Hf2VNi7 (space group P-1)
functional: DFT-PBE
volume of the conventional unit cell (20 atoms): 256.2 Å³

barium aluminum niobate (Ba2AlNbO6) (space group P4/mmm)
functional: DFT-PBE
cell volume V (Z = 1): 132.2 Å³

CuO2 (space group R-3m)
functional: DFT (LDA)
conventional cell volume (hexagonal axes, 9 atoms): 82.52 Å³

ZrIrSi (space group Pnma)
functional: DFT-r2SCAN
unit cell volume (12 atoms): 192.4 Å³

NaCuHgSnSSe3 (space group P1)
functional: DFT-r2SCAN
volume of the unit cell (8 atoms): 211.8 Å³

Sn2TiSiO8 (space group Cmm2)
functional: SevenNet-0 (machine-learned potential)
unit cell volume (Z = 2): 261.6 Å³

Ag2Cd3HgAl2S8 (space group Pm)
functional: DFT-r2SCAN
volume of the unit cell: 375.4 Å³
number of atoms in the cell: 16
volume per atom: 23.47 Å³

TaNbN2 (space group P-6m2)
functional: PET-MAD-S 1.6 (machine-learned potential)
volume of the conventional unit cell: 42.53 Å³
number of formula units Z: 1

Zn2TiSe4 (space group I-42m)
functional: DFT-PBEsol
unit-cell volume: 337.4 Å³
number of formula units Z: 2

BaMg2As2 (space group I4/mmm)
functional: DFT-PBEsol
unit-cell volume (Z = 2): 250.3 Å³

Ti3Se (space group Cmcm)
functional: r²SCAN+D3(BJ)-ATM
volume of the conventional unit cell (Z = 4): 257.0 Å³

Sc6Zr2O (space group C2/m)
functional: DFT-r2SCAN
unit cell volume (18 atoms): 383.6 Å³

IrCu (space group P-6m2)
functional: DFT-PBEsol
volume of the unit cell: 26.09 Å³
number of formula units Z: 1

Li4NH (space group I41/a)
functional: WC
unit cell volume (Z = 4): 235.7 Å³
volume per atom: 9.819 Å³

Ti3ZnN (space group P6_3/mmc)
functional: PET-OMAD-S (machine-learned potential)
cell volume V (Z = 2): 133.4 Å³
volume per atom: 13.34 Å³

ordered AlSb0.25As0.75 (space group I-42m)
functional: r²SCAN+D3(BJ)
unit cell volume: 385.8 Å³
number of atoms in the cell: 16

Na5Ca7Co4N12 (space group Pm)
functional: DFT-r2SCAN
conventional cell volume (28 atoms): 436.2 Å³
volume per atom: 15.58 Å³

ordered Ga0.5Al0.5As (space group Pmm2)
functional: DFT-r2SCAN
volume of the conventional unit cell (12 atoms): 273.9 Å³

In6AsSb5 (space group P3m1)
functional: DFT-r2SCAN
unit cell volume (Z = 1): 409.5 Å³

Zn2HgO3 (space group R-3m)
functional: DFT-HSE06
unit cell volume (hexagonal axes): 218.6 Å³
number of formula units Z: 3
volume per atom: 12.14 Å³

calcium zirconate (CaZrO3) (space group P4mm)
functional: DFT-PBE
unit cell volume: 72.62 Å³
number of formula units Z: 1

MgSi11C11 (space group P3m1)
functional: DFT-PBEsol
unit cell volume (23 atoms): 242.2 Å³
volume per atom: 10.53 Å³

MnBeSi (space group P21/m)
functional: DFT-r2SCAN
conventional cell volume (6 atoms): 64.08 Å³
volume per atom: 10.68 Å³

Li3VS4 (space group Pmn2_1)
functional: DFT-r2SCAN
volume of the conventional unit cell: 330.7 Å³
number of formula units Z: 2
volume per atom: 20.67 Å³